First-principles data

[r²SCAN+U shifted to the HSE06 gap] Cr2Mg2O7 [P-1, No. 2]: calculated optical absorption onset relative to E_g = 0.20 eV, direct absorption onset at α = 10 μm⁻¹ = 2.32 eV, direct contribution to the absorption coefficient at 589 nm = 7.4 per μm, ideal PCE at 0.5 μm absorber thickness (direct transitions only) = 21.0 %
[r²SCAN shifted to the HSE06 gap] Tl2NaKO2 [Cm, No. 8]: calculated optical absorption onset relative to E_g = 0.66 eV, direct absorption onset at α = 10 μm⁻¹ = 3.02 eV, direct contribution to the absorption coefficient at 589 nm = 0.00 per μm, ideal PCE at 0.5 μm absorber thickness (direct transitions only) = 9.9 %
[r²SCAN shifted to the HSE06 gap] Cu(O2)F [Pmn21]: calculated optical absorption onset relative to E_g = 0.70 eV, direct absorption onset at α = 10 μm⁻¹ = 1.55 eV, direct contribution to the absorption coefficient at 589 nm = 48 per μm, ideal PCE at 0.5 μm absorber thickness (direct transitions only) = 11.2 %
[r²SCAN+rVV10 shifted to the HSE06 gap] Pu2TlBr6 [P-31m, No. 162]: calculated optical absorption onset relative to E_g = 0.00 eV, direct absorption onset at α = 10 μm⁻¹ = 0.65 eV, direct contribution to the absorption coefficient at 589 nm = 0.51 per μm, ideal PCE at 0.5 μm absorber thickness (direct transitions only) = 7.5 %
[r²SCAN+rVV10 shifted to the HSE06 gap] C14H9BrO3S [P21, No. 4]: calculated optical absorption onset relative to E_g = 0.00 eV, direct absorption onset at α = 10 μm⁻¹ = 2.76 eV, direct contribution to the absorption coefficient at 589 nm = 0.00 per μm
[r²SCAN shifted to the HSE06 gap] K2CdPb [Cmcm]: calculated optical absorption onset relative to E_g = 0.25 eV, direct absorption onset at α = 10 μm⁻¹ = 1.34 eV, direct contribution to the absorption coefficient at 589 nm = 78 per μm, ideal PCE at 0.5 μm absorber thickness (direct transitions only) = 1.7 %
[r²SCAN+rVV10 shifted to the HSE06 gap] InZnYTe3 [Pnma, No. 62]: calculated optical absorption onset relative to E_g = 0.39 eV, direct absorption onset at α = 10 μm⁻¹ = 2.52 eV, direct contribution to the absorption coefficient at 589 nm = 3.8 per μm, ideal PCE at 0.5 μm absorber thickness (direct transitions only) = 21.4 %
[r²SCAN+rVV10 shifted to the HSE06 gap] NpRb2Cs3S6 [C2/m, No. 12]: calculated optical absorption onset relative to E_g = 0.43 eV, direct absorption onset at α = 10 μm⁻¹ = 2.35 eV, direct contribution to the absorption coefficient at 589 nm = 0.15 per μm, ideal PCE at 0.5 μm absorber thickness (direct transitions only) = 13.9 %
[r²SCAN shifted to the HSE06 gap] RuKRb2O4 [C2, No. 5]: calculated optical absorption onset relative to E_g = 0.09 eV, direct absorption onset at α = 10 μm⁻¹ = 2.58 eV, direct contribution to the absorption coefficient at 589 nm = 0.00 per μm, ideal PCE at 0.5 μm absorber thickness (direct transitions only) = 14.0 %
[r²SCAN shifted to the HSE06 gap] Zr2Ba5N6 [P-1, No. 2]: calculated optical absorption onset relative to E_g = 0.29 eV, direct absorption onset at α = 10 μm⁻¹ = 3.09 eV, direct contribution to the absorption coefficient at 589 nm = 0.00 per μm, ideal PCE at 0.5 μm absorber thickness (direct transitions only) = 8.7 %
[r²SCAN+rVV10 shifted to the HSE06 gap] Ra2Ca2Sb2O [I4/mmm]: calculated optical absorption onset relative to E_g = 0.02 eV, direct absorption onset at α = 10 μm⁻¹ = 2.56 eV, direct contribution to the absorption coefficient at 589 nm = 5.9 per μm, ideal PCE at 0.5 μm absorber thickness (direct transitions only) = 30.0 %
[r²SCAN+rVV10 shifted to the HSE06 gap] CsS3 [P-1, No. 2]: calculated optical absorption onset relative to E_g = 0.09 eV, direct absorption onset at α = 10 μm⁻¹ = 2.65 eV, direct contribution to the absorption coefficient at 589 nm = 0.00 per μm, ideal PCE at 0.5 μm absorber thickness (direct transitions only) = 12.1 %
[r²SCAN shifted to the HSE06 gap+SOC] Fr2PoBr4Cl2 [I4/mmm, No. 139]: calculated optical absorption onset relative to E_g = 0.22 eV, direct absorption onset at α = 10 μm⁻¹ = 2.80 eV, direct contribution to the absorption coefficient at 589 nm = 0.00 per μm, ideal PCE at 0.5 μm absorber thickness (direct transitions only) = 8.2 %
[r²SCAN+rVV10 shifted to the HSE06 gap] SnZrSe3 [Pnma, No. 62]: calculated optical absorption onset relative to E_g = 0.21 eV, direct absorption onset at α = 10 μm⁻¹ = 2.06 eV, direct contribution to the absorption coefficient at 589 nm = 13 per μm, ideal PCE at 0.5 μm absorber thickness (direct transitions only) = 25.7 %
[r²SCAN shifted to the HSE06 gap] ReTlF6 [C2/m, No. 12]: calculated optical absorption onset relative to E_g = 0.07 eV, direct absorption onset at α = 10 μm⁻¹ = 2.00 eV, direct contribution to the absorption coefficient at 589 nm = 13 per μm, ideal PCE at 0.5 μm absorber thickness (direct transitions only) = 8.7 %
[r²SCAN shifted to the HSE06 gap] Ca3SiH2 [Cmcm]: calculated optical absorption onset relative to E_g = 0.46 eV, direct absorption onset at α = 10 μm⁻¹ = 1.71 eV, direct contribution to the absorption coefficient at 589 nm = 52 per μm, ideal PCE at 0.5 μm absorber thickness (direct transitions only) = 17.5 %